Calculated properties

| Formula | Space group | Case | Functional | Remark | Result | expt. |
|---|---|---|---|---|---|---|
| monoclinic Rb₂KInF₆ | - | holes | r2SCAN with spin–orbit coupling | The holes are so heavy that they may hop rather than move in bands, which the calculation assumes | largest ratio of power factor to scattering time at 300 K 16 ×10¹⁰ W/(m K² s); largest ratio of power factor to scattering time at 600 K 12 ×10¹⁰ W/(m K² s); largest ratio of power factor to scattering time at 900 K 9.4 ×10¹⁰ W/(m K² s) | - |
| CrRh₂Te₄ | C2/m | - | r2SCAN | - | percent change in lattice parameter a per 1% change in volume 0.54; relative change in lattice constant b (%) for a volume expansion of 1% 0.15; percent c-axis strain at 1% volumetric strain 0.21 | - |
| lead monoxide (PbO) | Pm-3m | - | PBEsol+SOC | - | computed band gap 0.00 eV | PbO (phase not stated): band gap 2.0 eV |
| Sr₃Ti₂O₆ | I4/mmm | - | r2SCAN | - | total magnetic moment per atom 0.00 Bohr magnetons per atom | - |